## LiBeP in P6_3/mmc, hexagonal
HSE06 hybrid DFT results
net magnetization: 0.00 μB/atom

## Au2Cd in Immm, orthorhombic
GGA-PBEsol results
net magnetization: 0.00 μB/atom

## K4HgBi2 in R-3m, rhombohedral
GGA-PBE results
net magnetization: 0.00 μB/atom

## La2MgZn2 in Cmmm, orthorhombic
r2SCAN meta-GGA results
net magnetization: 0.21 μB/atom